| Compound | Space group | Functional | Result |
|---|---|---|---|
| cubic silicon nitride | - | r2SCAN | unit cell volume (Z = 8) 462.0 Å³; volume per atom 8.250 Å³ |
| SnGe | No. 166 | PBEsol | unit cell volume (hexagonal axes) 345.9 Å³; number of formula units Z 6; volume per atom 28.83 Å³ |
| ZrRu₂N | No. 129 | PET-OMat-S (machine-learned potential) | cell volume (Z = 2) 107.0 Å³ |
| AgCuF₃ | No. 14 | r²SCAN+U+rVV10 | cell volume V 244.0 Å³; number of atoms in the cell 20 |
| TaPt₄ | No. 87 | r2SCAN | unit-cell volume 155.7 Å³; number of atoms in the cell 10 |
| Cs₂RbTe₂ | No. 12 | r²SCAN+rVV10 | cell volume 1010 Å³; number of formula units Z 4 |
| fluorite-type silica | No. 225 | HSE06 | unit cell volume 91.63 Å³; number of formula units Z 4 |
| Mo₅Ru₃ | No. 65 | SCAN+rVV10 | cell volume 237.4 Å³; number of atoms in the cell 16 |
| Ag3Sb | Pmmn | PET-OMat-S (machine-learned potential) | cell volume 158.5 Å³; number of atoms in the cell 8; volume per atom 19.81 Å³ |
| Ti₂AgZn | No. 139 | PET-OMat-S (machine-learned potential) | unit cell volume (Z = 2) 132.2 Å³; volume per atom 16.52 Å³ |
| TiTaAlC | No. 187 | MACE-MPA-0 (machine-learned potential) | volume of the unit cell (Z = 4) 225.6 Å³ |
| SrNpN₃ | No. 12 | r2SCAN | conventional cell volume 297.2 Å³; number of atoms in the cell 20 |
| CuGa₃P₂Te₂ | No. 115 | SG4 | volume of the conventional unit cell (8 atoms) 184.9 Å³ |
| HfZr₃W₂N₆ | No. 164 | MACE-MPA-0 (machine-learned potential) | unit cell volume (12 atoms) 139.5 Å³ |
| BaAg₂CuV₂O₈ | No. 2 | r2SCAN | unit-cell volume 382.5 Å³; number of atoms in the cell 28 |
| SiS2-type beryllium chloride | - | r²SCAN+rVV10 | unit-cell volume (Z = 4) 259.0 Å³ |